When Cs2K2LiInSn3 (space group Cc) is calculated with DFT-r2SCAN, the unit cell volume is 1477 Å³ and the number of atoms in the cell is 36.